formula, space group, functional, result
Zr3Cu4Ga2, C2/m, r2SCAN meta-GGA, volume of the unit cell 290.9 Å³; number of atoms in the cell 18
Mg2Nb2O7, P-1, r2SCAN meta-GGA, volume of the unit cell (22 atoms) 279.4 Å³
GaAsO3, R3m, DFT (PBEsol), volume of the unit cell (hexagonal axes) 186.4 Å³; number of formula units Z 3
GaTaF6, Ia-3, r2SCAN meta-GGA, volume of the unit cell 1034 Å³; number of atoms in the cell 64
double perovskite Ba2CdOsO6, -, rev-vdW-DF2, volume of the unit cell 584.1 Å³; number of formula units Z 4
LuSiO, R-3m, HSE06 hybrid DFT, volume of the unit cell (hexagonal axes) 294.3 Å³; number of formula units Z 6
Co6NiTa2V2, P3m1, r2SCAN+rVV10, volume of the unit cell (11 atoms) 133.7 Å³; volume per atom 12.15 Å³
CrNi, Pm-3m, MACE-MPA-0 (machine-learned potential), volume of the unit cell (2 atoms) 24.65 Å³
Bi3AsO4F4, P1, r2SCAN+D3(BJ), volume of the unit cell 202.3 Å³; number of formula units Z 1
Re4Al11, P-1, r2SCAN+rVV10, volume of the unit cell (15 atoms) 224.7 Å³
Er4S3, R-3m, r2SCAN meta-GGA, volume of the unit cell (hexagonal axes) 464.1 Å³; number of atoms in the cell 21; volume per atom 22.10 Å³
LiPt2Zn, Fm-3m, DFT (PBEsol), volume of the unit cell 210.2 Å³; number of formula units Z 4
zinc-blende ZnS, F-43m, MACE-MPA-0 (machine-learned potential), volume of the unit cell 161.7 Å³; number of formula units Z 4
HfRhCoAl, P4mm, DFT (PBEsol), volume of the unit cell (Z = 1) 57.02 Å³
Sc5AlN6, C2/m, r2SCAN meta-GGA, volume of the unit cell (24 atoms) 261.6 Å³
indium(I) selenide (In2Se), P21/m, HSE06 hybrid DFT, volume of the unit cell 162.4 Å³; number of atoms in the cell 6